First-principles data

With DFT (r2SCAN), we obtain for GaCuV4C2 [P-6m2, No. 187] a cell volume per atom of 12 A^3/atom.
Calculations on Sr4GeTeI2 [P2/m, No. 10] with r2SCAN+rVV10 yield an electron effective mass along [010] of 0.25 m₀, a [101]-direction electron mass of 0.31 m₀ and a [10−1]-direction electron mass of 1.5 m₀.
With DFT (PBEsol), we obtain for ordered Cs0.5K0.5HI2 [I422, No. 97] (same cell size and shape as CsRbH2I4) a lowest zone-centre optic mode frequency (negative when imaginary) of 16.67 cm⁻¹, a one-third of the trace of the high-frequency dielectric tensor of 3.405, a direction-averaged n(0) of 1.845 and an extraordinary minus ordinary refractive index of -0.271.
With DFT (r2SCAN), we obtain for Cd3SnSeTe3 [R3m, No. 160] a cell volume per atom of 34 A^3/atom.
With r2SCAN+rVV10, we obtain for Cd2PbBr6 [C2/m, No. 12] an occupied Br 4p band center relative to the valence band maximum of -1.90 eV.
With r2SCAN+rVV10, we obtain for RuC3O3Br2 [C2/m, No. 12] an E_form of -0.8 eV/atom.
Calculations on GdTe3 [Cmcm] with r2SCAN+rVV10 yield a Gd 5d contribution to N(E_F) in states per eV per Gd atom of 0.034, a Gd 4f contribution to N(E_F) in states per eV per Gd atom of 0.018, a Te 5s contribution to N(E_F) in states per eV per Te atom of 0.016 and a Te 5p contribution to N(E_F) in states per eV per Te atom of 0.22.
Calculations on In2Rh3Sc [P-3m1, No. 164] with DFT (r2SCAN) yield a Sc 3d contribution to N(E_F) in states per eV per Sc atom of 0.25, a Rh 4d contribution to N(E_F) in states per eV per Rh atom of 0.38, an In 5s contribution to N(E_F) in states per eV per In atom of 0.020 and an In 5p contribution to N(E_F) in states per eV per In atom of 0.22.
Calculations on the (010) surface of ScVO8Se2 [P2_1/c, No. 14] (top layer O, then Sc, from the bulk band edges) with DFT (r2SCAN) yield a surface ionisation energy of 7.0 eV.
Calculations on Ni on amorphous ZrO2 with r2SCAN with HSE06 band edges (remark: a learned potential made the glass; doubtful) yield a p-SBH of 3.61 eV. Experimentally, Ni on ZrO2 has a Schottky barrier for holes of 3.76 eV (single crystal, (001) face, yttria-stabilised substrate, 0.5 monolayer Al at interface, XPS).
With DFT (PBE), we obtain for IrS2 [Pnma, No. 62] an E_form of -0.4 eV/atom. Measurements on it find a formation enthalpy of -138 kJ/mol.
Calculations on SrCa4Rh [Immm] with DFT (r2SCAN) yield a Sr 4d contribution to N(E_F) in states per eV per Sr atom of 1.09, a Ca 3d contribution to N(E_F) in states per eV per Ca atom of 0.47 and a Rh 4d contribution to N(E_F) in states per eV per Rh atom of 0.26.